Simulation summary

With HSE06 with spin–orbit coupling, we obtain for p-type carriers in LiBa₂B₅O₁₀ (P2₁/m) a Seebeck coefficient (1e+18 cm⁻³ doping, 900 K) of 800 μV/K, a Seebeck coefficient (1e+19 cm⁻³ doping, 900 K) of 601 μV/K, a Seebeck coefficient (1e+20 cm⁻³ doping, 900 K) of 403 μV/K and a Seebeck coefficient (1e+21 cm⁻³ doping, 900 K) of 206 μV/K.
With r²SCAN, we obtain for half-Heusler TbNiSb (111) (terminated by Sb over Ni, from the bulk band edges) (remark: 4f levels left out) a conduction band minimum below the vacuum level of 4.68 eV.
With r²SCAN, we obtain for the (001) face of Zn₂(BO₃)(OH) (P2₁) (terminated by H over O) an outward relaxation of surface H atoms relative to the slab center of -0.66 Å.
With r²SCAN, we obtain for RbCe₂(PO₄)₃ (R3̄c) a number of 4p electrons per rubidium atom in filled states of 6.0, a mean energy of the filled rubidium 4p states measured from the valence band edge of -8.37 eV, a number of 5d electrons per cerium atom in filled states of 1.4, a mean energy of the filled cerium 5d states measured from the valence band edge of -3.56 eV, a number of 4f electrons per cerium atom in filled states of 0.8 and a mean energy of the filled cerium 4f states measured from the valence band edge of -1.64 eV.